Computed values

Compound; Symmetry; Case; Theory; Remark; Result; experiment
Lu4Hf3O12; P-1; Cl on O's site, site 2i at 0.41 0.58 0.18; r²SCAN with HSE06 band edges; further charges may be stable; "zero-phonon line (ZPL) for hole capture at q = 0 5.08 eV; relaxation energy for hole capture in charge state 0 1.25 eV; ⟨ħω⟩ (h⁺ capture, initial q = 0) 51 meV; Huang–Rhys factor S (lower bound, hole capture, q = 0) 24.7; classical NMP hole-capture barrier (initial charge state 0) 2.93 eV; emission peak energy for radiative hole capture in charge state 0 3.83 eV"; -
tetragonal Ta₃W₂; No. 139; -; AM05; doubtful: it includes the strain energy of another functional's geometry; formation energy from the elements -0.1 eV atom⁻¹; -
orthorhombic MgTe (magnesium telluride); No. 36; -; GGA-PBEsol; -; calculated VBM–CBM gap 2.4 eV; MgTe (phase not stated): band gap 3.49 eV
cubic KPb₄B₃N₆; No. 229; -; HSE; -; calculated VBM–CBM gap 0.0 eV; -
tetragonal La₂Pt₄AlSn₃; No. 115; -; r²SCAN; -; "dip position in the reflection spectrum 400 nm; reflectance at the local minimum of the reflection spectrum 33 %"; -
trigonal SrPdTeO₆; No. 149; -; r²SCAN; -; "ε∞ 4.46; ionic dielectric constant 5.09; refractive index n 2.11; optical anisotropy Δn 0.488; reflectance R (hν < Eg) 0.128; optical polarizability 16.2 Å³ per formula unit"; -
tetragonal Y₂Hf₂RuIr₃; No. 107; -; MACE-MPA-0 (machine-learned potential); -; "transverse elastic wave velocity in the polycrystal 1.931 km/s; θD from elastic constants 243.3 K"; -
tetragonal Cs₂PbGe; No. 110; -; r²SCAN; -; "modulus of rigidity 6 GPa; tensile modulus 16 GPa"; -
orthorhombic TiCr₂B₄; No. 71; -; r²SCAN; -; "R at λ = 450 nm 46 %; R at λ = 550 nm 50 %; R at λ = 633 nm 55 %; R at λ = 650 nm 56 %"; -
InSb; P4/nmm; -; HSE; -; calculated VBM–CBM gap 0.0 eV; InSb (cubic, F-43m): band gap 0.18 eV (300 K)
rhombohedral CdInPS; No. 160; -; r²SCAN and r²SCAN+rVV10; -; "ε∞ 7.39; ionic dielectric constant 3.36; refractive index n 2.72; optical anisotropy Δn 0.079; reflectance R (hν < Eg) 0.214; optical polarizability 16.4 Å³ per formula unit"; -
orthorhombic NiGeS; No. 29; -; r²SCAN; -; "Pugh's ratio B/G 1.46; vl 6.26 km/s; transverse sound velocity 3.75 km/s; Debye sound velocity vD 4.15 km/s; TD 503 K; minimum lattice thermal conductivity 1.3 W/m-K"; -